Computed values

r2SCAN predicts that Ca<sub>2</sub>Pd<sub>4</sub>CuSb<sub>3</sub> in #115 has a ħω_p (intraband, unscreened) of 4.13 eV, a lowest unscreened intraband plasma energy over electric-field directions of 3.18 eV, a first (lowest) plasmon energy of 13.26 eV, a localized surface plasmon resonance quality factor −ε<sub>1</sub>/ε<sub>2</sub> at 633 nm of 0.40, a solar absorptance α<sub>s</sub> (opaque) of 42 % and a luminous transmittance T<sub>lum</sub> for a 10 nm thin film of 43 %.

r2SCAN with HSE06 band edges predicts that Nb<sub>3</sub>Ga<sub>2</sub> deposited on InAlP<sub>2</sub>(001) (remark: this method failed its lab check) has a Φ<sub>Bp</sub> of 1.25 eV.

HSE06 gives Ca<sub>3</sub>Zn in #62 a theoretical energy band gap of 0.00 eV.

r2SCAN+U gives MgAs<sub>2</sub>O<sub>4</sub> in #135 a formation energy from the elements of -1.91 eV/atom.

r2SCAN gives a neutral Se vacancy in Cu2CdSiSe4 in Pmn21 (Se-rich) an E<sub>form</sub> of 2.61 eV.

PBEsol gives In<sub>3</sub>Ga<sub>3</sub>P<sub>4</sub>As<sub>2</sub> in #156 a V/N of 23.6 A^3/atom.

r2SCAN with HSE06 band edges gives C<sub>49</sub>-TiSi<sub>2</sub> deposited on Si(111), with interfacial Sc (remark: this method failed its lab check) a Φ<sub>Bn</sub> of 0.40 eV and a Φ<sub>Bp</sub> of 0.72 eV.

HSE06 predicts that RbMn(NO<sub>2</sub>)<sub>3</sub> in #146 has a max. abs. magnetic moment per Mn atom (within atomic spheres) of 4.39 μB.

r2SCAN with HSE06 band edges predicts that crystalline HfW on amorphous HfO2 with 4.5 O/nm² between them (remark: a learned potential made the glass; doubtful) has a Φ<sub>Bp</sub> of 4.104 eV.

r2SCAN predicts that Ir<sub>8</sub>Cu in #139 has an average interband contribution to Im(ε) in the 800–2500 nm range of 116.

r2SCAN+SOC predicts that electrons in Ba3SnTeS4 in Cmcm has a thermoelectric power at 900 K and a carrier density of 1e+18 cm⁻³ of -605 μV K⁻¹, a thermoelectric power at 900 K and a carrier density of 1e+19 cm⁻³ of -408 μV K⁻¹, a thermoelectric power at 900 K and a carrier density of 1e+20 cm⁻³ of -219 μV K⁻¹ and a thermoelectric power at 900 K and a carrier density of 1e+21 cm⁻³ of -74 μV K⁻¹.

r2SCAN gives Mg<sub>3</sub>AuZn<sub>2</sub> in #65 an EFG tensor eigenvalue V<sub>zz</sub> for Zn of -0.18 ×10²¹ V/m², a quadrupole asymmetry parameter for zinc of 0.74, a Zn NQCC (absolute value) of 0.518 MHz and a position of the highest-frequency peak in the zinc NQR spectrum of 0.143 MHz.

r2SCAN+rVV10 gives LiSrSeBr in #166 a theoretical lowest direct bandgap of 4.16 eV.

r2SCAN+U gives Sr<sub>5</sub>Mn<sub>3</sub>O<sub>12</sub>F in #176 a dν/dP of the highest-wavenumber mode of 5.5 cm-1/GPa, a Grüneisen parameter of the highest-frequency mode of 0.49, a lowest Grüneisen parameter among modes from 50 cm-1 upward of -3.6 and a bulk modulus (K) of 77 GPa.

r2SCAN+rVV10 predicts that Cs3BiO4 in Imm2 has an electron DOS mass m<sub>de</sub> of 0.59 m_e, an effective conduction band density of states (300 K) of 1.1e+19 cm^-3, a ΔE to next CB of 2.23 eV, a hole effective mass m<sub>p</sub>* of 8.5 m_e, a density of states effective mass of holes of 15 m_e and a valence band effective density of states N<sub>v</sub> at 300 K of 1.4e+21 cm^-3.

MVS predicts that CrNi6Bi in P4/mmm has a net magnetization of 0.40 μ_B/atom.

HSE06 gives NbRuCu4 in F-43m a V/N of 12.7 A^3/atom.

r2SCAN+SOC gives Rh<sub>2</sub>CrAl in #225 a magnetic anisotropy energy (MAE) of -0.32 meV per magnetic atom.

r2SCAN+rVV10 predicts that Rb<sub>2</sub>AgVS<sub>4</sub> in #70 (absolute temperature 300 K) has a κ<sub>L</sub>,a of 0.56 W/m·K, a lattice thermal conductivity along the b axis of 0.41 W/m·K and a κ<sub>L</sub>,c of 0.39 W/m·K.

HSE06 gives the (110) surface plane of In<sub>2</sub>PSb in #38 (9.1 Å thin film) a N(E) within ~0.2 eV of E<sub>F</sub> of 0.215 states/eV per atom.

r2SCAN+rVV10 predicts that cubic CdS(110)/CuGaTe<sub>2</sub>(110) has an interfacial work of separation of 1.04 J/m², a min. cross-interface atomic distance of 2.26 Å and an interface dipole potential step of 0.11 eV.

r2SCAN predicts that the 119Sn Mössbauer spectrum of MgRuPtSn in Pmmm has a Sn Mössbauer shift δ (w.r.t. CaSnO<sub>3</sub> or SnO<sub>2</sub>) of 1.28 mm/s, an electric quadrupole splitting at the tin nucleus of 0.96 mm/s, an EFG tensor eigenvalue V<sub>zz</sub> for Sn of -11.4 ×10²¹ V/m² and a quadrupole asymmetry parameter for tin of 0.31.

SevenNet-0 (machine-learned potential) gives VMnCoNi in Pmmm (remark: doubtful: it relaxed to a cell whose proportions differ from the given one's by over 8%) a compression modulus of 128 GPa.

r2SCAN gives La<sub>3</sub>GaO<sub>6</sub> in #36 a single-crystal elastic constant C44 of 46.8 GPa, a single-crystal elastic constant C55 of 40.5 GPa and a single-crystal elastic constant C66 of 34.5 GPa.

r2SCAN predicts that TaMnAl in #74 has an average vacancy-set energy of 2.87 eV.

r2SCAN predicts that Y<sub>2</sub>NiIn in #123 has a lattice parameter a of 3.422 Å, a lattice parameter c of 7.828 Å, a density of 6.365 g/cc, a ⟨d<sub>NN</sub>⟩ of 3.020 Å and a shortest interatomic distance of 2.918 Å.

r2SCAN gives GdPdTl in P-62m a worst-axis ρ<sub>0λ</sub> of 26.3 ×10⁻¹⁶ Ω m² and a degree of transport spin polarisation of 1 %.

r2SCAN gives CaTi<sub>2</sub>O<sub>5</sub> in #59 a mean Bader basin volume V<sub>Bader</sub> of Ca of 11.9 Å^3, a mean Bader basin volume V<sub>Bader</sub> of Ti of 7.7 Å^3 and a mean Bader basin volume V<sub>Bader</sub> of O of 15.1 Å^3.

r2SCAN predicts that LaCu<sub>6</sub>Al<sub>5</sub> in #70 has a real part ε<sub>1</sub> of the complex permittivity for 633 nm light of -3.1 and a dielectric loss factor ε″ at 633 nm wavelength of 29.

r2SCAN gives Li<sub>2</sub>IrPtCd<sub>2</sub>In<sub>2</sub> in #115 a n(In 5s) per atom summed over filled states of 1.3, an In 5s-band center vs. E<sub>F</sub> (occupied states) of -6.19 eV, a n(In 5p) per atom summed over filled states of 2.7 and an In 5p-band center vs. E<sub>F</sub> (occupied states) of -3.18 eV.

r2SCAN gives a V<sub>Ni</sub><sup>0</sup> center in NiAl<sub>3</sub> in #62 (under nickel-rich conditions) an E<sub>form</sub> of 2.33 eV.

MACE-MPA-0 (machine-learned potential) gives ScIn<sub>2</sub>AlN<sub>4</sub> in #65 an isotropic shear modulus μ (Hill approximation) of 106.4 GPa, a polycrystalline Young's modulus (Hill) of 269.0 GPa, a Poisson's ratio from the Hill-averaged bulk and shear moduli of 0.264, a longitudinal sound speed in the polycrystalline material of 7.175 km/s, an aggregate shear-wave velocity V<sub>S</sub> of 4.064 km/s and a Debye temperature (elastic) of 595.7 K.